formula & space group & system & functional & result \\
\hline
BaYAuTeSe2 & Cmcm & (010) surface, ending in Ba over 2 Se & r2SCAN+rVV10 & outward relaxation of surface Ba atoms relative to the slab center -0.42 angstrom \\
Ag3O & P-31m, No. 162 & (10-11) face, Ag termination above O & DFT-r2SCAN & outward relaxation of surface Ag atoms relative to the slab center -0.20 angstrom \\